molybdenum(IV) sulfide in #194 by full matrix elements in PBEsol, on HSE06's bands → hole mobility calculated with full matrix elements 450 cm²/Vs